compound & symmetry & theory & thin-film extinction coefficient (k) at λ = 365 nm & film refractive index at 365 nm \\
\hline
IrMoO$_6$ & P2$_1$/c & r2SCAN, with independent particles & 1.03 & 1.88 \\